orthorhombic yttrium carbide Y3C (Immm); r2SCAN+rVV10; modulus of rigidity 38.6 GPa; Young's modulus 95.0 GPa; Poisson's ratio σ 0.23; density 4.49 g cm⁻³; B 57.7 GPa; AU 1.2
K2TbCl5 (Pnma); r2SCAN; modulus of rigidity 13 GPa; Young's modulus 32 GPa
Mo3FePtN (P213); r2SCAN; modulus of rigidity 111 GPa; Young's modulus 293 GPa; Poisson's ratio σ 0.32; density 11.8 g cm⁻³; B 279 GPa; AU 0.15
hexagonal intermetallic ZrNiAuAl (P63mc); r2SCAN; modulus of rigidity 69.7 GPa; Young's modulus 182 GPa; Poisson's ratio σ 0.31; density 9.45 g cm⁻³; B 157 GPa; AU 0.04
cubic cesium sodium iron fluoride Cs2NaFeF6 (Fm-3m); r2SCAN+U; modulus of rigidity 21.5 GPa; Young's modulus 55.2 GPa; Poisson's ratio σ 0.28; density 4.59 g cm⁻³; B 42.5 GPa; AU 0.36
tetragonal intermetallic Ni2AuAl (P4/mmm); r2SCAN; modulus of rigidity 87.5 GPa; Young's modulus 228 GPa; Poisson's ratio σ 0.30; density 11.1 g cm⁻³; B 190 GPa; AU 0.73
hexagonal lanthanum iron silicide LaFe3Si2 (P6/mmm); r2SCAN; modulus of rigidity 25 GPa; Young's modulus 69 GPa
Zr4AuZn3 (Pmm2); r2SCAN; modulus of rigidity 45.1 GPa; Young's modulus 120 GPa; Poisson's ratio σ 0.33; density 8.20 g cm⁻³; B 117 GPa; AU 0.93
monoclinic strontium gadolinium ruthenium oxide Sr2GdRuO6 (C2/m); r2SCAN; modulus of rigidity 54.5 GPa; Young's modulus 146 GPa; Poisson's ratio σ 0.33; density 6.30 g cm⁻³; B 145 GPa; AU 1.6
triclinic Ti2ON2 (P1); r2SCAN; modulus of rigidity 115 GPa; Young's modulus 295 GPa; Poisson's ratio σ 0.29; density 4.43 g cm⁻³; B 231 GPa; AU 0.01
trigonal intermetallic TaNb2Fe8Al (P3m1); r2SCAN; modulus of rigidity 88.7 GPa; Young's modulus 226 GPa; Poisson's ratio σ 0.27; density 8.73 g cm⁻³; B 167 GPa; AU 0.16
orthorhombic GaGeIr2O8 (Immm); r2SCAN; modulus of rigidity 116 GPa; Young's modulus 302 GPa
CsLi7(P2O7)2 (P-1); r2SCAN; modulus of rigidity 34.0 GPa; Young's modulus 85.0 GPa; Poisson's ratio σ 0.25; density 2.81 g cm⁻³; B 55.4 GPa; AU 0.20
Ba2Fe2OSe2F2 (I4/mmm); r2SCAN; modulus of rigidity 36.2 GPa; Young's modulus 92.4 GPa; Poisson's ratio σ 0.28; density 5.78 g cm⁻³; B 66.7 GPa; AU 0.42
monoclinic intermetallic IrBi2 (P21/c); r2SCAN; modulus of rigidity 56 GPa; Young's modulus 141 GPa
rhombohedral GeB2O4 (R-3); r2SCAN; modulus of rigidity 37 GPa; Young's modulus 89 GPa
Ni2CuSi (Fm-3m); r2SCAN; modulus of rigidity 39.0 GPa; Young's modulus 111 GPa; Poisson's ratio σ 0.42; density 8.09 g cm⁻³; B 218 GPa; AU 38
monoclinic GdY16ScGa6O36 (Cm); r2SCAN; modulus of rigidity 67 GPa; Young's modulus 175 GPa
orthorhombic barium magnesium fluoride BaMg2F6 (Pnma); r2SCAN; modulus of rigidity 33 GPa; Young's modulus 85 GPa
Td-NbIrTe4; r2SCAN+rVV10; modulus of rigidity 20.1 GPa; Young's modulus 51.6 GPa; Poisson's ratio σ 0.28; density 8.28 g cm⁻³; B 33.2 GPa; AU 4.3
monoclinic Ba2Mn(PO4)2 (P21/c); r2SCAN+U; modulus of rigidity 29.3 GPa; Young's modulus 77.1 GPa; Poisson's ratio σ 0.32; density 4.42 g cm⁻³; B 68.2 GPa; AU 0.53
NaCa2IO6 (P21/c); r2SCAN; modulus of rigidity 51.7 GPa; Young's modulus 130 GPa; Poisson's ratio σ 0.25; density 4.27 g cm⁻³; B 87.6 GPa; AU 0.20
rhombohedral intermetallic CaPd4In2Sn (R-3m); r2SCAN; modulus of rigidity 26.7 GPa; Young's modulus 73.8 GPa; Poisson's ratio σ 0.38; density 9.17 g cm⁻³; B 102 GPa; AU 0.67
orthorhombic copper beryllium aluminum sulfide CuBe2AlS4 (Pmn21); r2SCAN; modulus of rigidity 51 GPa; Young's modulus 129 GPa
LaWN3 (Ama2); r2SCAN; modulus of rigidity 54.4 GPa; Young's modulus 136 GPa; Poisson's ratio σ 0.25; density 7.29 g cm⁻³; B 80.8 GPa; AU 2.4
orthorhombic scandium niobium oxide ScNbO4 (Pnc2); r2SCAN; modulus of rigidity 70.0 GPa; Young's modulus 184 GPa; Poisson's ratio σ 0.32; density 4.78 g cm⁻³; B 164 GPa; AU 0.44
tetragonal strontium gold zinc silicide SrAuZn2Si (I4mm); r2SCAN; modulus of rigidity 39.5 GPa; Young's modulus 101 GPa; Poisson's ratio σ 0.28; density 7.41 g cm⁻³; B 77.5 GPa; AU 0.24
Zr2TlC MAX phase; r2SCAN; modulus of rigidity 82 GPa; Young's modulus 203 GPa
tetragonal barium lanthanum boride Ba3LaB24 (P4/mmm); r2SCAN; modulus of rigidity 141 GPa; Young's modulus 326 GPa; Poisson's ratio σ 0.16; density 4.43 g cm⁻³; B 159 GPa; AU 0.41
monoclinic intermetallic WMo5 (C2/m); r2SCAN; modulus of rigidity 133 GPa; Young's modulus 345 GPa; Poisson's ratio σ 0.30; density 11.7 g cm⁻³; B 281 GPa; AU 0.20
monoclinic IrAsS4 (C2/m); r2SCAN+rVV10; modulus of rigidity 35.8 GPa; Young's modulus 86.2 GPa; Poisson's ratio σ 0.21; density 5.69 g cm⁻³; B 29.4 GPa; AU 6.7
Ba6Al5N (R-3c); r2SCAN; modulus of rigidity 16.7 GPa; Young's modulus 42.0 GPa; Poisson's ratio σ 0.25; density 4.02 g cm⁻³; B 28.5 GPa; AU 0.22